Calculated properties

compound & symmetry & method & remark & energy relative to the F-43m order [meV/atom] \\
\hline
HfRuRhIn intermetallic & P-43m & r2SCAN-L & doubtful: it includes the strain energy of another functional's geometry & -8.256 \\